DFT results

r2SCAN+D4 run on NS₂F₆B (Imm2) finished: conventional cell volume = 303.2 Å³, number of formula units Z = 2